First-principles data

| formula | space group | theory | remark | total spin moment per formula unit [μB] |
|---|---|---|---|---|
| Mn₂AuPd | Pmmm | optB86b-vdW | - | 0.00 |
| cubic CoSe₂ | - | DFT (PBEsol) | - | 0.00 |
| Sc₂MnRh₃ | Cmmm | r2SCAN meta-GGA | - | 4.54 |
| MnP-type FeP | - | r2SCAN meta-GGA | - | 0.00 |
| CuAl3Sb2Te2 | Pmc21 | r2SCAN meta-GGA | - | 0.00 |
| rock-salt CoO | Fm-3m | PBE+U | - | 0.00 |
| CeP₅ | P2₁/m | DFT (PBEsol) | - | 0.00 |
| In7V8WO28 | C2 | r2SCAN+U | - | 11.0 |
| Fe₂BP₃O₁₂ | P6₃/m | vdW-DF2 | in its own antiferromagnetic order | 0.00 |
| RbMoSbO6 | Ima2 | r2SCAN meta-GGA | - | 0.00 |
| Y₂BeC₂ | I4/mmm | r2SCAN+rVV10 | - | 0.00 |
| GaRhTe₃ | R3m | r2SCAN+rVV10 | - | 0.00 |
| Mn₂PtO₆ | P-31m | r2SCAN+U | - | 0.00 |
| HfH2Br2 | P-4m2 | optB86b-vdW | - | 0.00 |
| Sr₃Ce₂ThBi₆ | C2/m | r2SCAN+rVV10 | - | 0.00 |
| Ru₁₁Si₅ | Pm-3m | r2SCAN+rVV10 | another spin order may be lower | 4.58 |
| UPdZn | P-62m | r2SCAN meta-GGA | not the ground state | 2.65 |
| In₇Sb₂₄BS₄₈ | Cm | HSE06+D3 | - | 0.00 |
| Pd₂Pt₃Ag | P4/mmm | r2SCAN meta-GGA | - | 1.39 |
| Hf₅Mn₄Ga | P4/mmm | r2SCAN meta-GGA | - | 0.00 |
| Ni₇Zn | Fm-3m | HSE06 hybrid DFT | - | 4.45 |
| Na3MnF6 | P21/c | r2SCAN+U+rVV10 | the magnetic order is undecided | 4.0 |
| CaMnZr2N4 | Cmcm | r2SCAN meta-GGA | - | 0.00 |
| Zn₂AuInO₄ | R-3m | r2SCAN meta-GGA | - | 0.00 |